DFT results

RaBaSiSeS3 in Pnma; r2SCAN+rVV10; total spin moment: 0.00 μB per formula unit
pyrite-type GeN$_2$; r²SCAN; magnetic moment per formula unit: 0.00 μB
PdCoNi6 in R-3m; r²SCAN (remark: another spin order may be lower); magnetic moment per formula unit: 6.13 μB
Cl8 Np1 Sn2 Tl1 in P$\bar{1}$; r2SCAN+rVV10; net magnetic moment: 4.00 μB per formula unit
Cu1 Te2 Y1 in R$\bar{3}$m; r²SCAN; magnetic moment: 0.00 μB per formula unit
YMo3O11 in P21; r2SCAN+U (remark: the magnetic order is undecided); magnetic moment: 1.00 μB/formula unit
C$_4$H$_{18}$Cl$_4$MnN$_8$O$_4$ in P2$_1$/c; r2SCAN+rVV10; total spin moment: 5.00 μB per formula unit
Al3 N5 Sr3 in P$\bar{1}$; HSE; total spin moment per formula unit: 0.00 μB
As1 Cl2 H1 in P2$_1$2$_1$2$_1$; r2SCAN+D4; total spin moment per formula unit: 0.00 μB
K1 O12 Sb3 Zn4 in R3; GGA-PBE; total spin moment per formula unit: 0.00 μB
C$_{26}$H$_{24}$CoF$_2$N$_8$O$_{10}$ in P$\bar{1}$; r2SCAN+rVV10; net moment: 3.00 μB/formula unit
Ag2 Co1 S4 Sn1 in Fmm2; GGA-PBEsol; net magnetic moment: 0.00 μB/formula unit
Co1 Ge1 H2 Sc1 in P$\bar{6}$m2; r2SCAN+rVV10; magnetic moment: 0.00 μB/formula unit
Li2SrMnBr6 in R3; r2SCAN+U+rVV10; net magnetic moment: 5.0 μB/formula unit
Cu1 Mn5 Na4 O10 in C2/m; r²SCAN; net moment: 0.00 μB/formula unit
Ba2 Hf1 Np1 O6 in C2/m; r2SCAN+U; magnetic moment: 0.00 μB/formula unit